Simulation summary

When orthorhombic Nb3GeC (Cmcm, orthorhombic) is calculated with r²SCAN, the reflectance at 450 nm is 50 %, the reflectance at 550 nm is 54 %, the reflectance at 633 nm is 56 % and the reflectance at 650 nm is 57 %.

When Zn2NiSbO6 (P21/m) is calculated with r2SCAN+U, the shortest Ni–O distance is 1.89 angstrom, the shortest Sb–O distance is 1.94 angstrom and the shortest Zn–O distance is 1.97 angstrom.

When rhombohedral EuAmO4 (R-3m, rhombohedral) is calculated with r²SCAN, the μ_0M is 1.50 T and the spin polarization P at the Fermi energy is 100 %.

When monoclinic Ta2PdS5 (C2/m, monoclinic) is calculated with r²SCAN, the CIELAB lightness L* is 62, the redness (a*) is -1, the CIELAB b* is -3 and the CIELAB chroma is 3.

When tetragonal NiPd2Zn3 (P4/mmm, tetragonal) is calculated with r²SCAN, the ω_p is 6.5 eV, the root-mean-square Fermi velocity is 0.75 ×10⁶ m/s, the D(E_F) including both spins is 0.37 per eV per atom, the electron-phonon coupling parameter λ_ep is 0.21, the transport electron-phonon coupling constant is 0.23 and the energy below which phonons contribute 50% of the transport coupling constant λ_tr is 14 meV.

When monoclinic Ca3Ga2Sb4 (C2/c, monoclinic) is calculated with MACE-MPA-0 (machine-learned potential), the lowest Γ-point phonon frequency excluding acoustic modes (imaginary reported as negative) is 45.49 1/cm.

When triclinic barium hexafluoroarsenate (P1, triclinic) is calculated with r2SCAN+rVV10, the 24 component of the elastic stiffness tensor in Voigt notation is -0.1 GPa, the 25 component of the elastic stiffness tensor in Voigt notation is 2.1 GPa, the 26 component of the elastic stiffness tensor in Voigt notation is -0.1 GPa, the 34 component of the elastic stiffness tensor in Voigt notation is -2.1 GPa, the 35 component of the elastic stiffness tensor in Voigt notation is -1.4 GPa and the 36 component of the elastic stiffness tensor in Voigt notation is 1.0 GPa.

We ran r²SCAN on orthorhombic Ba4CaMg3 (Pmmm, orthorhombic) and found that its room-temperature resistivity is 80 micro-ohm cm.

When Sr3AlP3 (Pnma) is calculated with r2SCAN+rVV10, the 44 component of the elastic stiffness tensor in Voigt notation is 36.9 GPa, the 55 component of the elastic stiffness tensor in Voigt notation is 32.3 GPa and the 66 component of the elastic stiffness tensor in Voigt notation is 28.1 GPa.

We ran r2SCAN+rVV10 on monoclinic Rb2Hg2PdBr8 (C2/m, monoclinic) and found that its F_vib(50 K) is 15 meV atom⁻¹, its F_vib(100 K) is 5 meV atom⁻¹, its F_vib(200 K) is -30 meV atom⁻¹, its F_vib(298 K) is -77 meV atom⁻¹, its F_vib(600 K) is -266 meV atom⁻¹ and its F_vib(1000 K) is -575 meV atom⁻¹.

When hexagonal Sc6IrAs2(10-10) surface (P-62m, hexagonal) (12.6 Å film) is calculated with r²SCAN, the density of states N(E) averaged over approximately E_F ± 0.2 eV is 1.027 states/eV per atom.

We ran r²SCAN on hexagonal Sr4Mn3Ge3O15 (P6_3/m, hexagonal) and found that its calculated VBM–CBM gap is 0.0 eV.

We ran r²SCAN on tetragonal La2Au4InSi3 (P-4m2, tetragonal) and found that its calculated VBM–CBM gap is 0.0 eV.

We ran optB86b-vdW on a nanosheet of monoclinic Zr2WTiTe8 (C2/m, monoclinic) (2 layers) and found that its density of states N(E) averaged over approximately E_F ± 0.2 eV is 0.623 states/eV per atom.

When trigonal CsTlHfF6 (P312, trigonal) is calculated with vdW-DF3-opt2, the volume is 23 A^3/atom.

When rhombohedral FeCr8Mo7F48 (R-3, rhombohedral) is calculated with r2SCAN+U, the mass density is 4.18 g/cm^3 and the decomposition energy (negative if stable) is 2 meV atom⁻¹.

When monoclinic Y7H2O7F5 (C2/m, monoclinic) is calculated with r²SCAN, the net spin moment is 0.0 Bohr magnetons per atom.

We ran r²SCAN on Cd2Hg2ZnSe5 (Cm) (-0.75% biaxial strain in the (001) plane) and found that its lowest Γ-point phonon frequency excluding acoustic modes (imaginary reported as negative) is 18.70 1/cm.

We ran HSE on orthorhombic distrontium copper trioxide (Immm, orthorhombic) (+2.4% biaxial strain in the (001) plane) (remark: without LO-TO splitting) and found that its maximum zone-center phonon frequency (no LO-TO splitting) is 511 1/cm.

We ran r2SCAN with HSE06 band edges on a phosphorus self-interstitial (P_{i}) in cadmium germanium diphosphide chalcopyrite and found that its charge-state transition level (1+/0) referenced to the VBM is 0.82 eV, its donor ionization energy (1+/0) is 0.85 eV, its acceptor ionization energy (0/1−) is 1.14 eV and its charge-state transition level (0/1−) under the CBM is 0.53 eV.

We ran r2SCAN+rVV10 on rhombohedral Ba2AsAt (R-3m, rhombohedral) and found that its E_f is -1.7 eV per atom.

When a neutral vacancy on the tin sublattice (VSn) in orthorhombic Ag2SnTeS2 (Imm2, orthorhombic) (Sn-rich) is calculated with r2SCAN+rVV10, the energy of formation is 2.4 eV.

We ran r²SCAN on orthorhombic La3Zn2In3 (Immm, orthorhombic) and found that its hyperbolic bandwidth is 0.00 eV and its ⟨ε_2^inter⟩ (800–2500 nm) is 37.

We ran r2SCAN+U on monoclinic FrWF6 (C2/c, monoclinic) and found that its on-site magnetic moment m_W is 0.44 μB.